We ran HSE on Mo2GaC [P-6m2] and found that its elastic stiffness coefficient c13 is 129.5 GPa, its elastic stiffness coefficient c33 is 444.8 GPa, its elastic stiffness coefficient c44 is 189.0 GPa, its ν_VRH is 0.242, its isotropic aggregate VP is 7.052 km s⁻¹ and its transverse sound velocity vt of the polycrystalline aggregate is 4.114 km s⁻¹.